compound, source, Sommerfeld coefficient [mJ/(mol K²)]
Zr0.75Nb0.25B2, measured, 1.32
La (dhcp), measured, 9.4
"CeSn3 (zero field, at 0 K)", measured, 72.6
CeRu2Si2 (approximate value), measured, 400
"ThNi2.5Al2.5 (polycrystal, Haucke compound)", measured, 13.44
"Mg (P63/mmc, hcp)", measured, 1.23
"UAlCo (P-62m, Fe2P type)", measured, 65.1
Ho (approximate), measured, 2
"LaFe4As12 (Im-3, filled skutterudite, from fit above the Curie temperature)", measured, 134
Cu (mean of 15 published results), measured, 0.6943
Cu (from helium-temperature specific heat), measured, 0.688
UCo2Zn20, measured, 230
"BaFe4Sb12 (Im-3, filled skutterudite, C/T extrapolated to 0 K)", measured, 104
Sc, measured, 10.7
Au, measured, 0.728
"Ca (low-temperature linear term, rough value)", measured, 2.72